crystal & symmetry & method & result \\
\hline
La$_{2}$Co$_{2}$CSi$_{2}$ & C2/m & r²SCAN & volume of the conventional unit cell (14 atoms) 246.7 Å³; volume per atom 17.62 Å³ \\
Pt$_{7}$RhO$_{15}$F & P3$_{1}$ & B3LYP & volume of the conventional unit cell (Z = 3) 734.4 Å³ \\
VMn & Pm$\bar{3}$m & PBE & volume of the conventional unit cell 23.84 Å³; number of atoms in the cell 2 \\
cobalt pyrovanadate & P2$_{1}$/c & r2SCAN+U & volume of the conventional unit cell (Z = 4) 515.2 Å³ \\